Computed values

Within CAM-B3LYP, Sr2Bi2O5 (Pnma) (on the r2SCAN structure) is found to have a calculated minimum vertical gap between the valence and conduction bands of 6.07 eV. Ag2Co2GeO6 (C2/m) was studied in r2SCAN+U shifted to the HSE06 gap, where its refractive index along c* at a wavelength of 589 nm equals 2.30, its refractive index for 589 nm light polarised parallel to the b-axis equals 2.38 and its real part of the refractive index for E ∥ a at 589 nm equals 2.41. Within DFT (r2SCAN), Y2ScRhAl3Ge2 (Amm2) is found to have a C44 of 68.9 GPa, a C55 of 98.4 GPa and a C66 of 99.9 GPa. Within r2SCAN+rVV10, P-4m2 Si3Ge(112) [diamond structure (110)] on Pm-3m KHgF3(110) is found to have an ideal work of separation (W_sep) of 2.69 J m⁻², a minimum interfacial distance of 1.64 angstrom and an interface dipole potential of 0.323 eV. Te(Sc) in Sc(TeO3)F (Pnna) was studied in DD-RSH-CAM, where its trap level Et − Ev (-/+) equals 3.66 eV and its trap depth Ec − Et (-/+) equals 2.27 eV. Mn2Co3Zn3 (Pmmm) was studied in DFT (r2SCAN), where its shear modulus equals 63.4 GPa, its Young modulus equals 166 GPa, its Poisson coefficient equals 0.31, its ρ equals 8.07 g/cm³, its modulus of hydrostatic compression equals 141 GPa and its universal elastic anisotropy index equals 3.9. V3Mn2Fe (P-3m1) was studied in DFT-PBEsol, where its magnetic moment equals 0.00 Bohr magnetons per atom. La3Pd2Sb4 (C2/m) was studied in r2SCAN+rVV10, where its La 5d partial density of states at the Fermi level per eV per La atom equals 0.30, its La 4f partial density of states at the Fermi level per eV per La atom equals 0.078, its Pd 4d partial density of states at the Fermi level per eV per Pd atom equals 0.18, its Sb 5s partial density of states at the Fermi level per eV per Sb atom equals 0.015 and its Sb 5p partial density of states at the Fermi level per eV per Sb atom equals 0.30. CaAu2Bi (Amm2) was studied in DFT (r2SCAN), where its ε2^inter(3 eV) equals 8.8 and its ε2^inter(5 eV) equals 4.9. Ta3WCo2 (Fmm2) was studied in DFT-PBEsol, where its lowest optical phonon frequency at Γ (imaginary shown as negative) equals 91.08 1/cm. Within r2SCAN+rVV10, P-3m1 MgBr2(0001) on Fd-3m Ge(111) is found to have an ideal work of separation (W_sep) of 0.311 J m⁻², a minimum interfacial distance of 3.76 angstrom and an interface dipole potential of -0.326 eV. Within r2SCAN+rVV10, Ba10Au3I17 (P21/m) is found to have a V/N of 40.1 Å³ per atom.